DFT (PBEsol) predicts that MgCd2S3 (space group P-3m1) (ε_biax = +1.5% in the (0001) plane) (remark: doubtful: two programs disagree under PBEsol) has an optical anisotropy Δn (n_e − n_o) of -0.036.